| Formula | Symmetry | Method | Direct optical absorption onset E$_{onset}$ at 1 μm⁻¹ [eV] | Computed absorption onset energy minus bandgap [eV] | Direct optical absorption onset E$_{onset}$ at 10 μm⁻¹ [eV] | α$_{dir}$(589 nm) [per μm] | Photovoltaic efficiency limit of a 0.5 μm film from direct optical transitions [%] |
|---|---|---|---|---|---|---|---|
| B$_4$O$_5$F$_2$ | C2/m | r2SCAN+rVV10 shifted to the HSE06 gap | 7.32 | 0.13 | 8.43 | 0.00 | 0.0 |